First-principles data

- TaW3 in P2/m: PET-OMAD-S (machine-learned potential) unit cell volume 64.44 Å³, number of atoms in the cell 4
- RhBa4AsBr2 in P2/m: GGA-PBEsol unit cell volume 282.2 Å³, number of atoms in the cell 8, volume per atom 35.28 Å³
- SnSi3 in C2/m: GGA-PBE unit cell volume 379.8 Å³, number of formula units Z 4, volume per atom 23.74 Å³
- AuMnAgAsTe4 in I-4: PET-OMat-S (machine-learned potential) unit cell volume 509.8 Å³, number of atoms in the cell 16, volume per atom 31.86 Å³
- Sn2Ge7Si in Imm2: optPBE-vdW unit cell volume 521.3 Å³, number of formula units Z 2
- rock-salt LiBr in Fm-3m: r2SCAN+D3 unit cell volume 159.3 Å³, number of atoms in the cell 8
- OsRbCsO2F4 in Cm: r²SCAN unit cell volume 319.2 Å³, number of atoms in the cell 18, volume per atom 17.74 Å³
- Te4AsP3S2 in Cm: rVV10 unit cell volume (Z = 2) 540.1 Å³, volume per atom 27.00 Å³
- PaFe2BiO8 in I-4m2: r2SCAN+U unit cell volume 317.0 Å³, number of formula units Z 2, volume per atom 13.21 Å³
- FeNb6Sb2 in P-62m: r2SCAN+rVV10 unit cell volume (9 atoms) 162.0 Å³, volume per atom 18.00 Å³
- Cd3Hg2S3Se2 in R3m: Stillinger-Weber (force field) unit cell volume (hexagonal axes) 782.5 Å³, number of atoms in the cell 30
- GaIn6ScN8 in P3m1: LDA unit cell volume 229.5 Å³, number of atoms in the cell 16